Simulation summary

r2SCAN+rVV10 gives Fm-3m YH2(111) on Pm-3n Nb3Sn(111) a work of separation per unit area of 2.27 J/m², a shortest interatomic distance across the interface of 2.02 Å and a work function of YH$_2$ minus that of Nb$_3$Sn of -1.30 eV.
r2SCAN+rVV10 predicts that R-3m PdCoO2(0001) on Fm-3m Au(111) has a work of separation per unit area of 3.65 J/m², a shortest interatomic distance across the interface of 2.80 Å and a work function of PdCoO$_2$ minus that of Au of -0.97 eV.
r2SCAN+rVV10 predicts that the cubic calcium selenide (100)/half-Heusler LiAlSi(100) interface has a work of separation per unit area of 1.25 J/m², a shortest interatomic distance across the interface of 2.48 Å and a dipole potential step across the interface of -1.33 eV.
r2SCAN+rVV10 predicts that rhenium(0001)/orthorhombic perovskite-type calcium zirconate (001) (remark: this method failed a lab check: a work of adhesion's change between two substrates) has an interface separation energy of 1.68 J/m², an adhesion energy W$_{ad}$ (capped at twice the metal's surface energy) of 1.68 J/m² and a wetting angle of 119 deg.
r2SCAN+rVV10 predicts that the pyrochlore-type lanthanum zirconate (110)/cubic lanthanum aluminate (110) interface has a work of separation per unit area of 1.35 J/m², a shortest interatomic distance across the interface of 1.85 Å and a dipole potential step across the interface of -0.561 eV.
r2SCAN+rVV10 gives Fm-3m Al(111) on Fd-3m Mg2GeO4(111), fit 2 (remark: this method failed a lab check: work of separation) a work of separation per unit area of 2.70 J/m².
r2SCAN+rVV10 predicts that Pm-3m NbO(100) on Fm-3m Cu(110), fit 2 has a work of separation per unit area of 3.15 J/m², a shortest interatomic distance across the interface of 2.15 Å and a work function of NbO minus that of Cu of -1.20 eV.
r2SCAN+rVV10 predicts that Cmcm InI(010) on R-3m ScAlCO(01-12) has a work of separation per unit area of 0.47 J/m², a shortest interatomic distance across the interface of 2.78 Å and a dipole potential step across the interface of -0.19 eV.
r2SCAN+rVV10 predicts that the cubic thallium hexachloroplatinate (111)/trigonal CaMg$_2$As$_2$(0001) interface has a work of separation per unit area of 0.67 J/m², a shortest interatomic distance across the interface of 2.41 Å and a dipole potential step across the interface of 1.20 eV.
r2SCAN+rVV10 predicts that the orthorhombic zinc orthostannate (010) [spinel (110)]/B1 magnesium oxide (100) interface has a work of separation per unit area of 1.37 J/m², a shortest interatomic distance across the interface of 2.03 Å and a dipole potential step across the interface of 1.43 eV.
r2SCAN+rVV10 predicts that the tetragonal Mn$_3$Ga(001)/cubic Laves phase LuIr$_2$(100) interface has a work of separation per unit area of 4.45 J/m², a shortest interatomic distance across the interface of 2.59 Å and a work function of Mn$_3$Ga minus that of LuIr$_2$ of -0.46 eV.
r2SCAN+rVV10 gives the hexagonal tungsten diselenide (0001)/foordite tin niobate (100) interface a work of separation per unit area of 0.22 J/m², a shortest interatomic distance across the interface of 3.53 Å and a dipole potential step across the interface of -0.01 eV.